Simulation summary

As1 In3 P2 in Imm2, no. 44
functional: DFT (PBEsol)
frequency of the lowest Γ-point optical mode (negative values denote imaginary frequencies): 56.06 1/cm
mean phonon thermal conductivity κph at a temperature of 300 K: 36.17 W/(m K)
κl,avg (300 K, no isotope scattering): 36.30 W/(m K)

Ag1 As1 S4 Zn1 in I-4, no. 82
functional: DFT (PBEsol)
frequency of the lowest Γ-point optical mode (negative values denote imaginary frequencies): 58.54 1/cm
orientationally averaged electronic relative permittivity εr,∞: 8.649
long-wavelength index of refraction (isotropic average): 2.941
ne − no: -0.022

Rb3BAs2 in C2/c, at 1.5 GPa
functional: HSE06 hybrid DFT
frequency of the lowest Γ-point optical mode (negative values denote imaginary frequencies): 46.33 1/cm

As2 La2 O2 Pd1 Zn1 in P-4m2, no. 115, +0.8% uniaxial strain along [100]
functional: MACE-MPA-0 (machine-learned potential)
frequency of the lowest Γ-point optical mode (negative values denote imaginary frequencies): 54.53 1/cm

Ag1 F5 Fr1 in C2/m, no. 12
functional: r2SCAN meta-GGA
frequency of the lowest Γ-point optical mode (negative values denote imaginary frequencies): 49.15 1/cm

L12 Fe3Ga in Pm-3m, +2% biaxial strain in the (001) plane, other dimensions held
functional: DFT (PBEsol)
frequency of the lowest Γ-point optical mode (negative values denote imaginary frequencies): 177.8 1/cm

SrCa2LaNi in P4/mmm
functional: r2SCAN meta-GGA
frequency of the lowest Γ-point optical mode (negative values denote imaginary frequencies): 55.27 1/cm

Hg2 Se3 Te1 Zn2 in Cm, no. 8, -1.2% biaxial strain in the (001) plane
functional: Stillinger-Weber (force field)
frequency of the lowest Γ-point optical mode (negative values denote imaginary frequencies): 52.93 1/cm